Calculated properties

| compound | space group | functional | cell volume V (Z = 4) [Å³] |
|---|---|---|---|
| zinc-blende HgSe | F-43m | r²SCAN | 237.5 |